Computed values

Formula & Symmetry & Theory & Net magnetic moment [μB/formula unit] \\
\hline
tetragonal Lu2Pt & I4/mmm & DFT (r2SCAN) & 0.00 \\